Computed values

Formula & Space group & System & Theory & Result \\
\hline
Sn$_{2}$Ag$_{2}$YLa(10-12) surface & P3m1 & terminated by half a layer of Ag over Sn & DFT (r2SCAN) & mean E$_{surf}$ 1.05 J m-2; half the trace of the mean surface stress tensor (tensile positive) 0.7 N/m \\
TaTi$_{4}$C$_{5}$ & I4/m & - & hybrid DFT (HSE06) & atomic volume 10.2 Å³ per atom \\
Rh$_{6}$WZr & P4/mmm & - & DFT (r2SCAN) & mean Bader atomic volume of zirconium 11.6 Å3; mean Bader atomic volume of tungsten 13.2 Å3; mean Bader atomic volume of rhodium 15.3 Å3 \\
K4BaTa6Si4O26 & Amm2 & - & DFT (r2SCAN) & crystal density 5.71 g/cm3; E$_{compound}$ − E$_{competing}$ phases 5 meV atom⁻¹; cohesion energy 6.61 eV atom⁻¹ \\
Cd2ZnSe2S & Imm2 & - & DFT (r2SCAN) & crystal density 5.23 g/cm3; E$_{compound}$ − E$_{competing}$ phases 38 meV atom⁻¹; cohesion energy 2.74 eV atom⁻¹ \\
MoMnS$_{4}$ & P-6m2 & - & r²SCAN+rVV10 & energy above the hull (EAH) 85 meV atom⁻¹; cohesion energy 4.44 eV atom⁻¹; crystal density 4.34 g/cm3 \\
IrBaAs & P2$_{1}$3 & - & r²SCAN+rVV10 & elastic shear modulus 28.2 GPa; Young modulus 76.7 GPa; lateral contraction ratio ν 0.36; crystal density 9.07 g/cm3; B 91.2 GPa; universal anisotropy 0.35 \\
Mg$_{15}$La & P-6m2 & - & DFT (r2SCAN) & free-carrier plasma frequency 3.60 eV; rms Fermi velocity ⟨v_F²⟩^(1/2) 5.02 ×10⁵ m/s; ρλ 22.1 ×10⁻¹⁶ Ω m²; ω$_{p}$,min 2.38 eV; ω$_{p}$,max 4.07 eV; ρλ product along the best axis 18.2 ×10⁻¹⁶ Ω m² \\
Ga$_{2}$In$_{3}$AsSb$_{4}$ & R3m & -1.5% uniaxial deformation along [0001] & SOGGA & lowest optical-branch frequency at the BZ center (negative for an imaginary mode) 25.32 1/cm \\
GaZn$_{2}$SbO$_{6}$ & R3 & temperature: 300 K & DFT (r2SCAN) & phonon frequency below which 50% of the heat is carried for a grain size of 100 nm 86 1/cm; phonon frequency below which 90% of the heat is carried for a grain size of 100 nm 250 1/cm \\
BaTaAsO6 & P312 & - & hybrid DFT (HSE06) & ε$_{∞}$ 3.42; refr. index 1.85; optical anisotropy Δn 0.198; reflectivity below the band gap 0.089; electronic polarizability 14.1 Å³ per formula unit \\
Cu$_{2}$BaGeS$_{4}$ & P3$_{1}$21 & antisite Cu on the Ba sublattice (Cu$_\text{Ba}$) & hybrid DFT (HSE06) & charge-state transition level (-1/-3) referenced to the VBM 2.31 eV; charge-state transition level (-1/-3) under the CBM 0.08 eV \\
W$_{2}$PdBeO$_{8}$ & P4$_{2}$/m & - & DFT (r2SCAN) & net magnetic moment μ 0.00 Bohr magnetons per atom \\
BiZrY & P4/nmm & - & r²SCAN+rVV10 & D(E$_{F}$) 0.76 per eV per atom \\
delta-GeS2 & I41/acd & interstitial H, in the growth that favours it most & r²SCAN+rVV10 with HSE06 band edges & midgap formation energy 1.24 eV \\
Sc4Te5S & P-1 & - & DFT (PBEsol) & density of states N(E) averaged over approximately E$_{F}$ ± 0.4 eV 0.186 states/eV per atom; ω$_{max}$(Γ) of the simulation cell 269.4 1/cm; excess enthalpy over a mechanical mixture of C2/c Sc$_{2}$S$_{3}$ and C2/c Sc$_{2}$Te$_{3}$ 25.6 meV atom⁻¹ \\
CsCl-type OsTi & - & - & DFT (r2SCAN) & Ti 3d projected DOS at the Fermi level (states/eV per Ti atom) 0.16; Os 5d projected DOS at the Fermi level (states/eV per Os atom) 0.062 \\
Zr$_{4}$AlSe$_{8}$ & F-43m & - & DFT (r2SCAN) & average Bader charge of Al 2.20 e; average Bader charge of Zr 1.85 e; average Bader charge of Se -1.20 e \\
La8Mg & I4/mmm & - & DFT (r2SCAN) & elastic shear modulus 11.3 GPa; Young modulus 29.5 GPa; lateral contraction ratio ν 0.30; crystal density 5.90 g/cm3; B 25.0 GPa; universal anisotropy 3.0 \\
CaAgVO4 & Pnma & at 300 K & DFT (r2SCAN) & b-axis lattice thermal conductivity of a single 100 nm grain 1.4 W/(m·K) \\
SnIn$_{2}$CdP$_{4}$ & I-42m & - & hybrid DFT (HSE06) & calculated smallest valence-to-conduction band separation at the same k-point 1.30 eV \\
Rh$_{8}$YCa$_{3}$ & R3m & - & DFT (r2SCAN) & elastic shear modulus 57.4 GPa; Young modulus 152 GPa; lateral contraction ratio ν 0.32; crystal density 8.13 g/cm3; B 144 GPa; universal anisotropy 0.20 \\
CuAg$_{2}$NTe$_{4}$ & I-4 & - & DFT (PBEsol) & atomic volume 24.5 Å³ per atom \\
Zn$_{2}$MoO$_{7}$Te & P2$_{1}$ & N replacing O (N$_\text{O}$), Wyckoff position 2a (0.5, 0.11, 0.73) & r²SCAN with HSE06 band edges & charge-state transition level (+3/+2) referenced to the VBM 0.97 eV; charge-state transition level (+3/+2) under the CBM 3.83 eV; charge-state transition level (+2/+1) referenced to the VBM 1.32 eV; charge-state transition level (+2/+1) under the CBM 3.47 eV; charge-state transition level (+1/0) referenced to the VBM 1.45 eV; charge-state transition level (+1/0) under the CBM 3.35 eV \\
ZrCs$_{2}$F$_{6}$ & P-3m1 & F self-interstitial (F$_\text{i}$), under the most favorable growth conditions for the defect & r²SCAN with HSE06 band edges & formation energy in the +1 charge state with the Fermi level at the valence band maximum 0.28 eV; formation energy in the 0 charge state with the Fermi level at the valence band maximum 0.29 eV; formation energy in the -1 charge state with the Fermi level at the valence band maximum 4.49 eV \\
YRh5Si2 & Immm & - & DFT (r2SCAN) & imaginary part of the interband dielectric function at 0.5 eV 86; imaginary part of the interband dielectric function at 0.75 eV 53; imaginary part of the interband dielectric function at 1 eV 47; imaginary part of the interband dielectric function at 1.25 eV 34; imaginary part of the interband dielectric function at 1.5 eV 28; imaginary part of the interband dielectric function at 2 eV 20 \\
AuLaO$_{2}$ & R-3m & - & DFT (r2SCAN) & ΔE$_{f}$ -2.37 eV atom⁻¹ \\
Ni$_{12}$Fe$_{8}$V$_{3}$B$_{6}$ & Fm-3m & - & DFT (r2SCAN) & ΔE$_{f}$ -0.23 eV atom⁻¹ \\
LaNi3Pd2 & P6/mmm & - & DFT (r2SCAN) & real permittivity ε′ at 633 nm -2.8; imaginary part of the dielectric constant at a wavelength of 633 nm 22 \\
Sn$_{3}$Ni$_{4}$Y$_{2}$Mg & P-4m2 & at the lattice parameters of MgY$_{2}$Ni$_{4}$Ge$_{3}$ & DFT (PBEsol) & density of states N(E) averaged over approximately E$_{F}$ ± 0.2 eV 0.593 states/eV per atom \\
V$_{2}$CaO$_{6}$ & C2/m & Cl replacing O (Cl$_\text{O}$), Wyckoff site 4i, x = 0.09, y = 0, z = 0.73 & hybrid DFT (HSE06) & charge-state transition level (+1/0) referenced to the VBM 2.20 eV; charge-state transition level (+1/0) under the CBM 2.30 eV \\
NiMn$_{3}$Cr$_{2}$P$_{6}$O$_{24}$ & P1 & - & r²SCAN+U & magnetization 0.20 T \\